## ordered SrHf0.5Zr0.5P2 (space group Imma)
MACE-MPA-0 (machine-learned potential) results
K0: 79 GPa

## orthorhombic WO2 (space group Pnma)
r2SCAN+U results
occupation n_5d per W atom: 3.7
tungsten 5d band centre (filled states only, valence band top at zero): -4.03 eV
occupation n_2p per O atom: 4.9
oxygen 2p band centre (filled states only, valence band top at zero): -4.86 eV

## chalcopyrite CuGaS2 (space group I-42d)
HSE06 results
calculated band-gap energy: 2.20 eV
measured: band gap = 2.4 eV (chalcopyrite, direct)

## Na(110) on YF3(001) (β-YF3 structure)
r2SCAN+rVV10 with HSE06 band edges results
n-type SBH: 2.27 eV

## TaSn2 intermetallic (space group I4/mcm)
r²SCAN results
ρλ along the c-axis: 10.55 10⁻¹⁶ Ω m²

## Ba3HfTi2O9 (barium hafnium titanium oxide) (space group P-3m1)
r²SCAN results
mn* parallel to the (001) plane: 0.81 m0
electron effective mass me* along the c direction: 0.83 m0

## BaCaAl4O8 (space group Imm2), electrons
HSE06 + spin-orbit coupling results
S (600 K, doping 1e+18 cm⁻³): -469 μV/K
S (600 K, doping 1e+19 cm⁻³): -274 μV/K
S (600 K, doping 1e+20 cm⁻³): -107 μV/K

## Pt2AlSn intermetallic (space group P21/m)
r²SCAN results
electric field gradient Vzz at Al: -2.59 ×10²¹ V/m²
Al-site field-gradient asymmetry parameter: 0.67
abs(CQ) for Al: 9.19 MHz
frequency of the uppermost Al NQR line: 2.57 MHz
electric field gradient Vzz at Sn: 7.88 ×10²¹ V/m²
Sn-site field-gradient asymmetry parameter: 0.77

## VTa4MoC6 (vanadium tantalum molybdenum carbide) (space group P-3m1)
MS-PBEl results
heat of formation: -0.40 eV atom⁻¹

## Sc2AgIn (space group Fm-3m)
r2SCAN+SOC results
calculated band-gap energy: 0.00 eV

## a-B2O3-GeO2-ZrO2-SiO2 (molar ratio 19:27.4:27.4:26.2)
r²SCAN results
remark: a learned potential made the glass
static dielectric constant ε0: 7.177

## GaAsO4 (space group C2221), (110)-oriented surface, 15.0 Å film
LDA results
E_vac − E_CBM: 5.55 eV

## TlGe3TaO9 (space group P-6c2)
r²SCAN results
maximum Pockels coefficient r_max: 5.30 pm/V
(n³r)_max: 32.6 pm/V
highest n³r normalized by the relative permittivity in the field direction: 2.31 pm/V

## Y4NiAg3 (space group P4/mmm)
r²SCAN results
modulus of rigidity: 28.7 GPa
Young modulus: 76.4 GPa
Poisson's ratio (μ): 0.33
crystal density: 6.78 g/cm^3
B: 75.9 GPa
universal anisotropic index: 0.04

## Mg3Rh2Au intermetallic (space group P4/mmm)
r²SCAN results
CIE 1976 lightness: 84
CIELAB a*: 1
color parameter b*: 5
C*: 5

## C4H7AgN2O3 (space group C2221)
HSE06 results
calculated smallest direct band-gap energy Eg,dir: 4.96 eV
calculated band gap including spin-orbit coupling: 4.95 eV